At the DFT-HSE06 level, Mn8Ba8O21 in Pm, monoclinic shows a computed E_gap of 2.5 eV.
According to DFT-HSE06, ordered Cs2Mg0.5Cd0.5Pb in C2/m, monoclinic has a computed E_gap of 0.5 eV.
According to mBJ, calcium wolframate in P2/c, monoclinic has a computed E_gap of 4.5 eV.
At the r2SCAN+rVV10 level, ZnLa5Te4 in I4/m, tetragonal shows a computed E_gap of 0.0 eV.
According to DFT-HSE06, GaLi3Rb2O4 in Ibam, orthorhombic has a computed E_gap of 5.3 eV.
According to DFT-r2SCAN, CuLa3SiS7 in P63, hexagonal has a computed E_gap of 2.0 eV.
According to DFT-r2SCAN, Zn2Ta in Fd-3m, cubic has a computed E_gap of 0.0 eV.
At the DFT-r2SCAN level, Na2MgSiO4 in Pc shows a computed E_gap of 4.6 eV.
According to DFT-r2SCAN, WTa2CsTeSe3S2 in Cm, monoclinic has a computed E_gap of 0.0 eV.
According to DFT-PBEsol, the NiSrGe2 (001) surface in Cmcm, orthorhombic (t_film = 8.3 Å) has a computed E_gap of 0.0 eV.
At the DFT-HSE06 level, BaGeTeO6 in P-6c2, hexagonal shows a computed E_gap of 5.0 eV.
At the DFT-HSE06 level, UPb2SrS6 in R3, rhombohedral shows a computed E_gap of 2.0 eV.
According to DFT-HSE06, GaSb2O4Br in P4/mmm (on the lattice of InSb2O4Br) has a computed E_gap of 1.9 eV.
According to DFT-PBEsol, gamma-Nb4N3 in I4/mmm (-0.75% uniaxial strain along [110]) has a computed E_gap of 0.0 eV. Experiment gives unstrained Nb4N3 (tetragonal, I4/mmm) a band gap of 0 eV (a metal, no gap).
At the DFT-HSE06 level, the Au4LaBa (11-20) surface in P6/mmm, hexagonal (t_film = 4.8 Å) shows a computed E_gap of 0.0 eV.
At the DFT-HSE06 level, ZnNa2Ge2S6 in Cc, monoclinic shows a computed E_gap of 3.5 eV. Experimentally, it has a band gap of 3.25 eV.
At the DFT-HSE06 level, ZnBeSi2As4 in I-4, tetragonal shows a computed E_gap of 1.8 eV.
At the DFT-HSE06 level, Zn2Ag2Cl7 in C2/m, monoclinic shows a computed E_gap of 0.6 eV.
At the r2SCANh level, C6H6AlIO2 in P-1, triclinic shows a computed E_gap of 4.0 eV.
According to DFT-HSE06, Ba3La2Ti2Nb2O15 in P-3m1 has a computed E_gap of 4.0 eV.
According to GW (G₀W₀@r2SCAN), GaNbO4 in I-4 has a computed E_gap of 7.7 eV.
At the DFT-PBEsol level, ordered Cd0.4Zn0.6Se0.6Te0.4 in R3m, rhombohedral (with the lattice vectors of Hg2Zn3Se3Te2) shows a computed E_gap of 0.0 eV.
According to DFT-HSE06, AuBiOTe in Cmme (at 4.5 GPa) has a computed E_gap of 0.4 eV.
According to DFT-HSE06, SnNiAc2O6 in P21/c, monoclinic has a computed E_gap of 4.3 eV.